DFT results

Task: estimate the rigid-ion Morse (force field) result for Cu2O (Pn-3m).
Answer: volume of the unit cell (6 atoms) 77.88 Å³

Task: estimate the HSE06 result for BiCaCsBr6 (P312).
Answer: volume of the unit cell (Z = 1) 395.8 Å³

Task: estimate the PBEsol result for MgSn2Bi2 (Cmc21).
Answer: volume of the unit cell (Z = 4) 559.2 Å³ and volume per atom 27.96 Å³

Task: estimate the PET-MAD-S 1.6 (machine-learned potential) result for HgTe (P42/mnm).
Answer: volume of the unit cell (Z = 4) 301.8 Å³